## orthorhombic NaCoCl₃ (space group Cmcm)
MACE-MPA-0 (machine-learned potential) results
volume of the conventional unit cell: 413.2 Å³
number of formula units Z: 4

## orthorhombic Mg₄Si (space group Pmmm)
r2SCAN results
volume of the conventional unit cell (Z = 5): 553.2 Å³

## AcCdIn (space group C2/m)
r2SCAN results
volume of the conventional unit cell (Z = 4): 360.8 Å³

## hexagonal Ru₄GeSi (space group P6̄m2)
SevenNet-0 (machine-learned potential) results
volume of the conventional unit cell: 83.11 Å³
number of formula units Z: 1